Within DFT-r2SCAN, Mn$_{5}$ON$_{4}$ (Immm) is found to have a net magnetic moment μ of 0.0 Bohr magnetons per atom.
InIr$_{2}$Sc$_{3}$ (P4/mmm) was studied in DFT-r2SCAN, where its In-site V$_{zz}$ equals -9.47 ×10²¹ V/m², its η of the EFG at In equals 0.00, its absolute value of eQV_zz/h at the indium nucleus equals 177 MHz and its position of the highest-frequency peak in the indium NQR spectrum equals 29.5 MHz.
Au$_{6}$Pd$_{5}$Zr (Cmmm) was studied in DFT-r2SCAN, where its plasma frequency ω$_{p}$ equals 3.97 eV, its Fermi velocity v$_{F}$ (rms) equals 5.02 ×10⁵ m/s, its resistivity–mean free path product (ρλ) equals 17.0 ×10⁻¹⁶ Ω m², its smallest intraband plasma frequency equals 3.55 eV, its largest principal plasma frequency equals 4.26 eV and its product of bulk resistivity and mean free path (ρ$_{0λ}$) along the optimal axis equals 15.1 ×10⁻¹⁶ Ω m².
Within DFT-r2SCAN, Ag2In2SiS6 (Cc) (at 300 K) is found to have a lattice heat conductivity of 0.62 W/(m·K), an isotopically pure κ$_{ph}$ of 0.62 W/(m·K), a lattice contribution to the thermal conductivity with 100 nm grains of 0.44 W/(m·K), a thermal diffusivity α (lattice only) of 0.38 mm²/s, a C$_{V}$ of 1.61 MJ/(m³ K) and a heat-capacity-weighted anharmonic phonon linewidth as a percentage of frequency of 5.1.
Within r²SCAN+rVV10 with HSE06 band edges, palmierite-type Ba$_{3}$P$_{2}$O$_{8}$ (0001)/orthorhombic AlInN$_{2}$ (010) [wurtzite (10-10)] is found to have a VBO (Ba$_{3}$P$_{2}$O$_{8}$ relative to AlInN$_{2}$) of -1.39 eV and a CBO (Ba$_{3}$P$_{2}$O$_{8}$ relative to AlInN$_{2}$) of 3.15 eV.
AgCs$_{6}$Br$_{5}$ (C2/m) was studied in r²SCAN+rVV10, where its distance to the convex hull equals 78 meV/atom, its cohesive energy of the solid equals 2.91 eV per atom and its D$_{calc}$ equals 3.78 g cm⁻³.
BeCsF$_{3}$ (Pnma) was studied in DFT-r2SCAN, where its Cs 5p electron count per atom (filled states) equals 5.9, its occupied Cs 5p band center relative to the valence band maximum equals -4.14 eV, its F 2p electron count per atom (filled states) equals 5.7 and its occupied F 2p band center relative to the valence band maximum equals -1.35 eV.
Cu$_{3}$TmBa$_{2}$O$_{7}$ (Pmmm) was studied in DFT-HSE06 (remark: 4f levels left out), where its calculated VBM–CBM gap equals 0.0 eV.
Rb3Pt2O4 (Cmcm) was studied in DFT-HSE06, where its largest unsigned sphere-projected magnetic moment among platinum sites equals 0.30 Bohr magnetons.
Within DFT-r2SCAN, amorphous Cu52Zr48 (remark: a learned potential made the glass) is found to have a material density of 7.437 g cm⁻³, a mean coordination number ⟨r⟩ of 12.047, an average bond distance of 2.886 Å and a formation energy E$_{f}$ of -0.055 eV per atom.
PtHfSi (Pnma) was studied in DFT-r2SCAN, where its NN Pt–Si separation equals 2.47 Å and its NN Hf–Si separation equals 2.73 Å.
Within DFT-r2SCAN, BiGaBa$_{4}$ (C2/c) is found to have a magnetisation μ$_{0M}$ of 0.035 T and a spin polarization ratio at the Fermi level of 34 %.
Within DFT-HSE06, NiLaO$_{6}$Br (P312) (120° spin-spiral state) is found to have a net magnetic moment μ of 0.0 Bohr magnetons per atom.
Zn$_{5}$Ir$_{3}$ (Cmmm) was studied in DFT-r2SCAN, where its bandwidth of hyperbolic dispersion equals 0.00 eV and its interband ε$_{2}$ averaged over 800–2500 nm equals 37.
A dilute N substitutional on O in IrRu$_{3}$O$_{8}$ (Immm) was studied in DFT-r2SCAN (remark: with a chemical potential of -1.46 eV for the replaced atom), where its dissolution energy from the elemental solute equals 0.97 eV.
Within MACE-MPA-0 (machine-learned potential), RhCoNb$_{6}$ (Pm$\bar{3}$) is found to have a Voigt–Reuss–Hill shear modulus of 80.33 GPa, an aggregate Young's modulus Y (VRH) of 212.3 GPa, a Γ-point frequency of the computational cell's topmost phonon branch of 267.4 cm-1, an enthalpy of mixing ΔH$_{mix}$ from the Pm$\bar{3}$n end members Nb$_{3}$Rh and Nb$_{3}$Co of -7.009 meV/atom, a ν (Hill average) of 0.322 and a polycrystalline P-wave velocity of 5.860 km/s.
NiSnP$_{2}$O$_{8}$ (P2$_{1}$/m) was studied in r²SCAN+U, where its bulk modulus equals 60 GPa.
Within r²SCAN+rVV10, P4/mbm Nb3Si2(110) on Im-3m W(110), fit 3 is found to have a separation work of 4.84 J m-2, a shortest interatomic distance across the interface of 2.42 Å and a contact potential of -0.436 eV.
La2CoNiC (P4/mmm) was studied in DFT-r2SCAN, where its La-site V$_{zz}$ equals -32.7 ×10²¹ V/m², its η of the EFG at La equals 0.15, its absolute value of eQV_zz/h at the lanthanum nucleus equals 163 MHz, its position of the highest-frequency peak in the lanthanum NQR spectrum equals 34.8 MHz, its Co-site V$_{zz}$ equals -9.58 ×10²¹ V/m² and its η of the EFG at Co equals 0.00.
Within DFT-PBEsol, TeSe3O12 (P2) (remark: doubtful) is found to have a static dielectric constant of 14.
Within DFT-PBEsol, AlCu$_{2}$Ca (R$\bar{3}$m) is found to have a Debye temperature (elastic) of 353.7 K.
SnMgF$_{6}$ (Fm$\bar{3}$m) was studied in r²SCAN + SOC, where its valence-band spin-orbit splitting Δ$_{SO}$ equals 0.033 eV, its spin splitting ΔE$_{VB}$ equals 0.00 meV, its valence-band spin-splitting coefficient α equals 0.00 eV Å, its conduction band spin-splitting energy equals 0.00 meV and its spin-splitting coefficient α for conduction electrons equals 0.00 eV Å.
Within HSE12, ordered Si$_{0.375}$Ge$_{0.625}$O$_{2}$ (P1) (P = 1.5 GPa) is found to have a calculated VBM–CBM gap of 6.6 eV.
Within DFT-r2SCAN, GaAlCuAgSe$_{2}$Te$_{2}$ (P2) (SL with (m, n) = (2, 2)) is found to have a CBM effective mass of 0.12 m_0.
Within DFT-r2SCAN, Heusler SnMnNi$_{2}$ (Fm$\bar{3}$m) is found to have a PDOS(E$_{F}$) of nickel 3d orbitals per eV per atom of Ni of 0.56, a PDOS(E$_{F}$) of manganese 3d orbitals per eV per atom of Mn of 0.27, a PDOS(E$_{F}$) of tin 5s orbitals per eV per atom of Sn of 0.050 and a PDOS(E$_{F}$) of tin 5p orbitals per eV per atom of Sn of 0.37.
Within DFT-r2SCAN, the (0001) surface of Mg2ScCr3S8 (R-3m) (ending in half a plane of Sc over Mg) is found to have a height of occupied surface states above the valence-band maximum (VBM) of 1.03 eV and a direction-averaged surface stress (tensile positive) of 0.7 N/m.
Within DFT-r2SCAN, Pd$_{2}$ScSi (Cmcm) is found to have a ρ × λ (worst axis) of 29.6 ×10⁻¹⁶ Ω m².
Within HSE06 + SOC, hole transport in TeSe$_{5}$ (C2) is found to have an absolute Seebeck coefficient S(T = 300 K) at doping level N = 1e+18 cm⁻³ of 579 μV K⁻¹, an absolute Seebeck coefficient S(T = 300 K) at doping level N = 1e+19 cm⁻³ of 384 μV K⁻¹, an absolute Seebeck coefficient S(T = 300 K) at doping level N = 1e+20 cm⁻³ of 205 μV K⁻¹ and an absolute Seebeck coefficient S(T = 300 K) at doping level N = 1e+21 cm⁻³ of 50 μV K⁻¹.
Within DFT-r2SCAN, InMnMoC (P$\bar{3}$m1) is found to have an absolute value of eQV_zz/h at the manganese nucleus of 1.77 MHz, a position of the highest-frequency peak in the manganese NQR spectrum of 0.531 MHz, an In-site V$_{zz}$ of -18.2 ×10²¹ V/m², a η of the EFG at In of 0.00, an absolute value of eQV_zz/h at the indium nucleus of 340 MHz and a position of the highest-frequency peak in the indium NQR spectrum of 56.6 MHz.
Ag$_{3}$PdSr$_{2}$ (Pmm2) was studied in DFT-r2SCAN, where its Pd 4d electron count per atom (filled states) equals 9.7, its occupied Pd 4d band center relative to the Fermi level equals -2.24 eV, its Ag 4d electron count per atom (filled states) equals 9.9 and its occupied Ag 4d band center relative to the Fermi level equals -4.84 eV.
GaCuTiSc (P4mm) was studied in DFT-PBEsol, where its D(E) averaged from about 0.2 eV below to about 0.2 eV above E$_{F}$ equals 0.990 states/eV per atom, its Fermi velocity averaged over the Fermi surface equals 1.771 10⁵ m/s, its Voigt–Reuss–Hill shear modulus equals 39.80 GPa, its aggregate Young's modulus Y (VRH) equals 106.6 GPa, its elastic constant C$_{11}$ equals 135.1 GPa and its elastic constant C$_{12}$ equals 84.72 GPa.
TlLaSnCl6 (P-31c) was studied in r²SCAN+rVV10, where its formation enthalpy equals -1.9 eV per atom.